Computed values

We ran r²SCAN+U+rVV10 on monoclinic chromic iodide and found that its distance to the convex hull is 0.0 meV per atom, its density ρ is 5.20 g cm⁻³ and its formation energy per atom including spin-orbit coupling is -0.553 eV/atom. Measurements on CrI3 (hexagonal) find a density of 5.32 g/cm³. Measurements on CrI3 (phase not stated) find a formation enthalpy of -200 kJ/mol (298 K).
When RbScO₂ (P6₃/mmc, No. 194) is calculated with r2SCAN, the distance to the convex hull is 0.0 meV per atom, the E_coh is 5.55 eV/atom and the density ρ is 4.61 g cm⁻³.
When PdGa2I8 (C2/m) is calculated with r²SCAN+rVV10, the distance to the convex hull is 6 meV per atom, the E_coh is 2.48 eV/atom, the density ρ is 4.88 g cm⁻³ and the formation energy per atom including spin-orbit coupling is -0.451 eV/atom.
When TlMgCl3 (Pnma) is calculated with r²SCAN+rVV10, the distance to the convex hull is 0.0 meV per atom, the E_coh is 3.47 eV/atom, the density ρ is 4.59 g cm⁻³ and the formation energy per atom including spin-orbit coupling is -1.814 eV/atom.
When Ba2TiSe4 (P21/m) is calculated with r²SCAN+rVV10, the distance to the convex hull is 0.0 meV per atom, the E_coh is 4.85 eV/atom and the density ρ is 4.89 g cm⁻³.
When TmBi₂O₄I (P4/mmm, No. 123) is calculated with r2SCAN (remark: 4f levels left out), the distance to the convex hull is 0.0 meV per atom, the density ρ is 8.88 g cm⁻³ and the formation energy per atom including spin-orbit coupling is -2.025 eV/atom.
We ran r²SCAN+U on LiTaMo₂O₆ (R3, No. 146) and found that its distance to the convex hull is 55 meV per atom, its density ρ is 6.66 g cm⁻³ and its formation energy per atom including spin-orbit coupling is -2.423 eV/atom.
We ran r²SCAN+rVV10 on Tl₂USnSe₄ (P2/m, No. 10) and found that its distance to the convex hull is 8 meV per atom, its E_coh is 4.01 eV/atom and its density ρ is 7.59 g cm⁻³.
When Co(VO)₂(PO₄)₂ (P2₁/c, No. 14) is calculated with r²SCAN+U, the distance to the convex hull is 0.0 meV per atom and the density ρ is 3.75 g cm⁻³.
We ran r2SCAN on Bi₂(SeO₃)₂(SeO₄) (C2/c, No. 15) and found that its distance to the convex hull is 0.0 meV per atom, its E_coh is 3.71 eV/atom, its density ρ is 6.00 g cm⁻³ and its formation energy per atom including spin-orbit coupling is -0.939 eV/atom.
When Ca₄CePu₃N₈ (R3̄m, No. 166) is calculated with r2SCAN, the distance to the convex hull is 0.0 meV per atom, the E_coh is 5.24 eV/atom, the density ρ is 7.79 g cm⁻³ and the formation energy per atom including spin-orbit coupling is -1.500 eV/atom.
We ran r²SCAN+rVV10 on Cs2LiInBi2 (Ibam) and found that its distance to the convex hull is 0.0 meV per atom, its E_coh is 2.40 eV/atom, its density ρ is 5.85 g cm⁻³ and its formation energy per atom including spin-orbit coupling is -0.570 eV/atom.
When Cs₃NaOs₂O₈ (P3̄m1, No. 164) is calculated with r2SCAN, the distance to the convex hull is 38 meV per atom, the E_coh is 4.51 eV/atom, the density ρ is 5.43 g cm⁻³ and the formation energy per atom including spin-orbit coupling is -1.507 eV/atom.
We ran r²SCAN+U on MgFeSi2O6 (C2/c) and found that its distance to the convex hull is 32 meV per atom and its density ρ is 3.47 g cm⁻³.
When Mg₂OS (Pmmn, No. 59) is calculated with r2SCAN, the distance to the convex hull is 68 meV per atom, the E_coh is 4.56 eV/atom and the density ρ is 2.90 g cm⁻³.
When Tl₄Sc₃NpTe₈ (R3̄m, No. 166) is calculated with r²SCAN+rVV10, the distance to the convex hull is 13 meV per atom, the E_coh is 3.99 eV/atom, the density ρ is 7.11 g cm⁻³ and the formation energy per atom including spin-orbit coupling is -1.002 eV/atom.
When PrMo2SbO9 (C2/c) is calculated with r2SCAN (remark: 4f levels left out), the distance to the convex hull is 0.0 meV per atom, the density ρ is 4.55 g cm⁻³ and the formation energy per atom including spin-orbit coupling is -2.363 eV/atom.
We ran r²SCAN+U+rVV10 on SrCo2Br6 (C2/c) and found that its distance to the convex hull is 77 meV per atom and its density ρ is 4.15 g cm⁻³.
We ran r²SCAN+rVV10 on ZnPo (F-43m) and found that its distance to the convex hull is 0.0 meV per atom, its E_coh is 2.34 eV/atom, its density ρ is 7.33 g cm⁻³ and its formation energy per atom including spin-orbit coupling is -0.175 eV/atom. When ZnPo (F-43m) is measured, the density is 7.2 g/cm³ (sphalerite).
We ran r²SCAN+rVV10 on Tl₃TiSb₃S₈ (R3̄m, No. 166) and found that its distance to the convex hull is 40 meV per atom, its E_coh is 3.60 eV/atom, its density ρ is 5.53 g cm⁻³ and its formation energy per atom including spin-orbit coupling is -0.563 eV/atom.
When Li₂BeCl₄ (I4̄2m, No. 121) is calculated with r2SCAN, the distance to the convex hull is 6 meV per atom, the E_coh is 3.63 eV/atom and the density ρ is 1.80 g cm⁻³.
We ran r2SCAN on SrReO₄F (C2/m, No. 12) and found that its distance to the convex hull is 81 meV per atom, its E_coh is 5.63 eV/atom, its density ρ is 4.31 g cm⁻³ and its formation energy per atom including spin-orbit coupling is -2.540 eV/atom.
We ran r2SCAN on SrCaLa₂Ru (P4/mmm, No. 123) and found that its distance to the convex hull is 58 meV per atom, its E_coh is 3.74 eV/atom and its density ρ is 4.58 g cm⁻³.
We ran r²SCAN+rVV10 on Cs₂AsTe₃ (P2₁/c, No. 14) and found that its distance to the convex hull is 6 meV per atom, its E_coh is 2.79 eV/atom, its density ρ is 4.76 g cm⁻³ and its formation energy per atom including spin-orbit coupling is -0.765 eV/atom.
When Cs₃Rb₄KF₈ (R3̄m, No. 166) is calculated with r2SCAN, the distance to the convex hull is 17 meV per atom, the E_coh is 3.66 eV/atom and the density ρ is 4.07 g cm⁻³.
We ran r²SCAN+U on KPuTiO₆ (P3̄1c, No. 163) and found that its distance to the convex hull is 134 meV per atom and its density ρ is 4.91 g cm⁻³.
When AgIO4 (I41/a) is calculated with r2SCAN, the distance to the convex hull is 147 meV per atom, the E_coh is 2.71 eV/atom, the density ρ is 5.82 g cm⁻³ and the formation energy per atom including spin-orbit coupling is -0.110 eV/atom. Experiment gives it a density of 5.57 g/cm³.
When BiCuPtSe₃ (P2₁2₁2₁, No. 19) is calculated with r2SCAN, the distance to the convex hull is 0.0 meV per atom, the E_coh is 3.62 eV/atom, the density ρ is 8.54 g cm⁻³ and the formation energy per atom including spin-orbit coupling is -0.341 eV/atom.
When Li₄Al₃Ge₃O₁₂Cl (P4̄3n, No. 218) is calculated with r2SCAN, the distance to the convex hull is 12 meV per atom, the E_coh is 5.25 eV/atom and the density ρ is 2.90 g cm⁻³.
When Ba₃ZnPu₂O₉ (P3̄m1, No. 164) is calculated with r2SCAN, the distance to the convex hull is 10 meV per atom, the E_coh is 5.59 eV/atom, the density ρ is 8.01 g cm⁻³ and the formation energy per atom including spin-orbit coupling is -2.994 eV/atom.
When Rb₃La₃PaSe₈ (R3̄m, No. 166) is calculated with r²SCAN+rVV10, the distance to the convex hull is 22 meV per atom, the E_coh is 4.90 eV/atom, the density ρ is 4.81 g cm⁻³ and the formation energy per atom including spin-orbit coupling is -1.986 eV/atom.
We ran r²SCAN+U on KMnCl₃·2H₂O (P1̄, No. 2) and found that its distance to the convex hull is 0.0 meV per atom and its density ρ is 2.23 g cm⁻³. In the lab, it shows a density of 2.2 g/cm³ (293 K, flotation).